| Formula | Space group | Functional | Result |
|---|---|---|---|
| Sc2Sn | P6_3/mmc | r²SCAN, harmonic | edge wavenumber ratio ν_high/ν_low for the first gap in the r2SCAN lattice vibration spectrum (1 in the absence of a gap) 1; vibrational zero-point energy at the r²SCAN level 29.2 meV per atom; S_vib(298 K, r2SCAN) 103.2 J/(mol K) |
| NbTaCr2C4 | R-3m | PBEsol+DMFT | electronic heat capacity coefficient 47.720 mJ/(mol K²) |
| ScPd12In3 | P4/mmm | r2SCAN | energy above the convex hull 17 meV per atom; cohesive energy E_c 4.35 eV atom⁻¹; density of states at the Fermi level 0.70 per eV per atom; band-structure Sommerfeld coefficient γ_band 26.2 mJ/(mol K²); crystallographic density D_x 10.87 g/cm³ |
| Sc2Ni4GaGe3 | P-4m2 | r2SCAN | energy above the convex hull 51 meV per atom; cohesive energy E_c 4.72 eV atom⁻¹; density of states at the Fermi level 0.55 per eV per atom; band-structure Sommerfeld coefficient γ_band 13.0 mJ/(mol K²); crystallographic density D_x 6.91 g/cm³ |